According to r2SCAN+rVV10, AcTe3 (Cmcm) has a conventional cell volume of 549.0 Å³ and a number of formula units Z of 4.
According to PBEsol, Nb5Mo3 (No. 123) has a cell volume V of 132.5 Å³ and a number of atoms in the cell of 8.
According to r²SCAN, K2VO2(PO4) (No. 11) has a volume of the conventional unit cell of 297.6 Å³ and a number of atoms in the cell of 20.
According to PBEsol, CsCuO (No. 63) (remark: doubtful) has a volume of the conventional unit cell of 305.4 Å³, a number of formula units Z of 4 and a volume per atom of 25.45 Å³.
At the HSEsol level, Y2AuZnSi2 (No. 187) shows a volume of the conventional unit cell of 118.3 Å³ and a number of formula units Z of 1.
At the SevenNet-0+D3(BJ) (machine-learned potential) level, CdSn2ZnO4 (No. 99) shows a unit cell volume of 118.7 Å³ and a number of formula units Z of 1.
At the revPBE+D3 level, Ba8Sn4S15 (No. 29) shows a unit cell volume (Z = 8) of 6070 Å³.
According to MACE-MPA-0 (machine-learned potential), CaPbB4C4 (No. 97) has a unit-cell volume of 239.2 Å³, a number of atoms in the cell of 20 and a volume per atom of 11.96 Å³.
According to SevenNet-l3i5 (machine-learned potential), Na4H8InBO8Cl2 (No. 115) has a conventional cell volume (Z = 1) of 292.1 Å³.
At the LDA level, PbGe7 (P-43m) shows a cell volume V (8 atoms) of 193.3 Å³.
According to rev-vdW-DF2, AlSCl (P3m1) has a volume of the unit cell (Z = 1) of 69.71 Å³.
According to BEEF-vdW, ZnPbSn2P3Sb (P1) has a unit cell volume of 230.3 Å³ and a number of atoms in the cell of 8.
At the r²SCAN level, MgPb2Sn2Te5 (No. 44) shows a unit cell volume (20 atoms) of 646.0 Å³.
According to r2SCAN+rVV10, Sr3AlSb3 (No. 64) has a unit cell volume (Z = 8) of 1907 Å³.
According to rev-vdW-DF2, Mo3ReS8 (No. 25) has a volume of the unit cell (Z = 1) of 212.9 Å³.
According to r2SCAN+D3(BJ), ZrPdSn (P63/mmc) has a volume of the unit cell (6 atoms) of 113.9 Å³.
At the PET-OMAD-S+D3(BJ) (machine-learned potential) level, Mo2SSe3 (No. 44) shows a volume of the unit cell of 434.2 Å³ and a number of formula units Z of 4.
At the PBE0 level, α-NiS (No. 194) shows a unit cell volume of 58.16 Å³ and a number of formula units Z of 2.
According to HSE06, chalcopyrite CuGaTe2 (No. 122) has a unit cell volume of 442.4 Å³ and a number of atoms in the cell of 16.
At the HSE06 level, ScInN (No. 166) shows a cell volume (hexagonal axes, Z = 6) of 358.5 Å³.
At the HSE06 level, Cs2TiF6 (P-3m1) shows a cell volume of 174.2 Å³ and a number of atoms in the cell of 9.
According to HSE06, MgRuCuSn (No. 216) has a conventional cell volume (16 atoms) of 249.9 Å³.
According to PBEsol, SrCuZnGe2 (No. 119) has a volume of the conventional unit cell of 186.1 Å³ and a number of formula units Z of 2.
At the r2SCAN+rVV10 level, La7Ta3W4O30 (No. 146) shows a unit-cell volume (hexagonal axes) of 1725 Å³ and a number of atoms in the cell of 132.